First-principles data

F-43m CuBr(110) on C2 BaTi2O5(10-1) was studied in r²SCAN+rVV10 with HSE06 band edges, where its valence band offset E_v(film) − E_v(substrate) equals 1.85 eV and its conduction band offset E_c(film) − E_c(substrate) equals 0.462 eV.